First-principles data

## La4Bi3 (I-43d)
r²SCAN+rVV10, at 300 K with vibrations results
volume at 300 K with vibrations by r2SCAN: 34.58 Å³ per atom